Calculated properties

| Compound | Space group | Theory | Energy above the hull (EAH) [meV/atom] | Cohesive energy [eV per atom] | D(E_F) [per eV per atom] | Band-structure Sommerfeld coefficient γ_band [mJ/(mol K²)] | Density [g/cm³] |
|---|---|---|---|---|---|---|---|
| monoclinic Mg3AgIn4 | C2/m | DFT-r2SCAN | 100 | 2.23 | 0.39 | 7.36 | 5.61 |